Computed values

[OFR2] rhombohedral MgTi₃Ni₄ (space group R3̄m): volume of the conventional unit cell (hexagonal axes) = 319.9 Å³, number of formula units Z = 3, volume per atom = 13.33 Å³
[r²SCAN+U] monoclinic NaV₄O₈ (space group C2/m): unit-cell volume (Z = 2) = 280.3 Å³, volume per atom = 10.78 Å³
[DFT (PBEsol)] InSn (space group Pm-3m): unit cell volume (Z = 1) = 52.23 Å³, volume per atom = 26.11 Å³
[r2SCAN meta-GGA] orthorhombic Ti₃W₂C₄N (space group Pmma): unit cell volume (40 atoms) = 401.2 Å³
[r²SCAN+rVV10] monoclinic BaPbOI₂ (space group C2/m): volume of the conventional unit cell = 671.8 Å³, number of formula units Z = 4, volume per atom = 33.59 Å³
[DFT-LDA] bcc Si (space group Im-3m): unit cell volume (2 atoms) = 28.40 Å³
[DFT (PBEsol)] trigonal BaSrZn₂SiSn (space group P3m1): volume of the conventional unit cell (6 atoms) = 160.1 Å³
[OFR2] trigonal Nb₂W₂VC₅ (space group P3m1): conventional cell volume (10 atoms) = 106.1 Å³
[r2SCAN meta-GGA] orthorhombic Yb₃Ag₁₁ (space group Amm2): unit cell volume (Z = 2) = 550.8 Å³
[DFT-LDA] orthorhombic Al₃P₂As (space group Imm2): unit cell volume = 248.9 Å³, number of formula units Z = 2, volume per atom = 20.74 Å³
[DFT (PBE)] B6N3SbP2 (space group P31m): cell volume (12 atoms) = 117.8 Å³, volume per atom = 9.816 Å³
[rVV10] orthorhombic Ni₂Si (space group Pnma): unit cell volume (12 atoms) = 134.3 Å³
[PET-MAD-S 1.6 (machine-learned potential)] rhombohedral KNaI₂ (space group R3̄m): cell volume (hexagonal axes) = 459.8 Å³, number of formula units Z = 3
[HSE06 hybrid DFT] rhombohedral Ca₂Rh₃Mg (space group R3̄m): cell volume (hexagonal axes) = 332.7 Å³, number of formula units Z = 3
[rVV10] orthorhombic CaZn₂ (space group Imma): unit cell volume (12 atoms) = 255.4 Å³, volume per atom = 21.28 Å³
[r²SCANh] hexagonal YSi₂: cell volume (Z = 1) = 56.85 Å³, volume per atom = 18.95 Å³
[PET-OMAD-S (machine-learned potential)] monoclinic TiTa₂W₂Mo₄ (space group C2/m): conventional cell volume = 285.8 Å³, number of formula units Z = 2
[r²SCAN+rVV10] trigonal La₂Pt₃Pb₂Bi₂ (space group P3m1): cell volume (18 atoms) = 481.9 Å³
[r2SCAN meta-GGA] trigonal Ti₃CuAl₂ (space group P3m1): volume of the conventional unit cell = 95.50 Å³, number of formula units Z = 1
[PET-OMat-S+D3(BJ) (machine-learned potential)] trigonal ZrSnS₄ (space group P3̄m1): volume of the unit cell (6 atoms) = 133.2 Å³
[HSE06 hybrid DFT] orthorhombic MnAlGe (space group Pnma): conventional cell volume (Z = 4) = 152.0 Å³, volume per atom = 12.67 Å³
[r2SCAN meta-GGA] hexagonal MgHfZn₄ (space group P6/mmm): unit cell volume (6 atoms) = 99.24 Å³
[MS2] cubic Li₂AuGa (space group F4̄3m): conventional cell volume (16 atoms) = 231.6 Å³
[SevenNet-0 (machine-learned potential)] hexagonal TaN (space group P6̄2m): unit cell volume = 69.28 Å³, number of atoms in the cell = 6, volume per atom = 11.55 Å³